- triclinic CaSn2O5 (space group P-1), 600 K: r²SCAN lattice thermal conductivity along the a axis within a single 100 nm grain 2.1 W/(m·K), grain-interior phonon thermal conductivity parallel to b at 100 nm grain size 1.7 W/(m·K), κ_L along c in a single 100 nm grain 1.6 W/(m·K)
- Sm2OSeF2 (space group P63/m), at 600 K: r²SCAN lattice thermal conductivity along the a axis within a single 100 nm grain 0.99 W/(m·K), grain-interior phonon thermal conductivity parallel to b at 100 nm grain size 0.99 W/(m·K), κ_L along c in a single 100 nm grain 2.8 W/(m·K)
- tetragonal Ba2CuTeO6 (space group I4/mmm), 600 K: r²SCAN lattice thermal conductivity along the a axis within a single 100 nm grain 2.1 W/(m·K), grain-interior phonon thermal conductivity parallel to b at 100 nm grain size 2.1 W/(m·K), κ_L along c in a single 100 nm grain 1.1 W/(m·K)
- orthorhombic BaSc2S4 (space group Cmcm), 300 K: r²SCAN lattice thermal conductivity along the a axis within a single 100 nm grain 3.1 W/(m·K), grain-interior phonon thermal conductivity parallel to b at 100 nm grain size 1.4 W/(m·K), κ_L along c in a single 100 nm grain 2.1 W/(m·K)